Calculated properties

Within DFT (r2SCAN), Nb2WVO8 in Cmmm (remark: not the ground state; doubtful: two programs disagree under PBEsol) is found to have a max. atomic spin moment ms of 1.781 Bohr magnetons.
The 121Sb Mössbauer spectrum of ZnSb in P-1 was studied in r2SCAN+rVV10, where its isomeric shift of Sb referred to InSb equals -0.07 mm/s, its quadrupolar coupling constant at the Sb nucleus equals -13.15 mm/s, its electric field gradient Vzz at Sb equals 30.0 ×10²¹ V/m² and its EFG asymmetry (Sb) equals 0.32.
Within DD-RSH-CAM, interstitial Ti in CaTi2O5 in Pbam is found to have a transition level ε(3+/4+) measured from the VBM of 3.37 eV, a transition level ε(3+/4+) measured down from the CBM of 2.16 eV, a transition level ε(2+/3+) measured from the VBM of 4.29 eV and a transition level ε(2+/3+) measured down from the CBM of 1.24 eV.
Ba2MgSnS5 in Cmc21 (T/K = 300) was studied in r2SCAN+rVV10, where its median heat-carrier MFP equals 8.4 nm, its median vg (heat carriers) equals 1.9 km s⁻¹ and its median lifetime of heat-carrying phonons equals 4.5 ps.
FeCu5 in Amm2 was studied in DFT (r2SCAN), where its Fe 3d orbital occupancy per atom equals 6.7, its barycentre of the filled part of the Fe 3d band referenced to the Fermi energy equals -3.13 eV, its Cu 3d orbital occupancy per atom equals 9.8 and its barycentre of the filled part of the Cu 3d band referenced to the Fermi energy equals -3.12 eV.
Ag2VO(P2O7) in P21/c was studied in r2SCAN+U, where its shear modulus μ equals 28.1 GPa, its Young's modulus of elasticity equals 74.7 GPa, its negative ratio of transverse to axial strain equals 0.33, its density equals 4.64 g/cm³, its bulk modulus equals 68.5 GPa and its A^U equals 1.2.
Within DFT (r2SCAN), Cu3TeS3Br in R3m is found to have a me* (∥ ab) of 0.91 m_e and a me* along c of 0.74 m_e.
Cs2NaYSb2 in Ibam was studied in r2SCAN+rVV10, where its electric field gradient Vzz at Cs equals 0.72 ×10²¹ V/m², its EFG asymmetry (Cs) equals 0.65, its unsigned quadrupole coupling constant (QCC) of Cs equals 0.060 MHz, its highest Cs NQR frequency equals 0.012 MHz, its electric field gradient Vzz at Na equals 0.66 ×10²¹ V/m² and its EFG asymmetry (Na) equals 0.96.
CaRhAs in I4/mmm was studied in DFT (r2SCAN), where its unscreened Drude plasma frequency ħω_p equals 3.36 eV, its minimum Drude plasma frequency over polarization directions equals 1.77 eV, its energy of the lowest plasmon mode equals 11.91 eV, its solar absorptance of an opaque sample equals 52 %, its T_vis of a 10 nm film equals 34 % and its width of the hyperbolic region equals 0.05 eV.
Hf3Co8Cu in R3m was studied in DFT (r2SCAN), where its shear modulus μ equals 45 GPa.
Within DFT (r2SCAN), TiPd4Zn2In in P4/mmm is found to have a Ti 3d orbital occupancy per atom of 2.8, a barycentre of the filled part of the Ti 3d band referenced to the Fermi energy of -2.32 eV, a Pd 4d orbital occupancy per atom of 9.4, a barycentre of the filled part of the Pd 4d band referenced to the Fermi energy of -3.59 eV, a Zn 3d orbital occupancy per atom of 10 and a barycentre of the filled part of the Zn 3d band referenced to the Fermi energy of -7.49 eV.
MnSbS2Br in C2/m was studied in r2SCAN+rVV10, where its C44 equals 27.5 GPa, its C55 equals 25.9 GPa, its C66 equals 35.5 GPa, its C15 equals 4.5 GPa, its C25 equals 4.2 GPa and its C35 equals -1.2 GPa.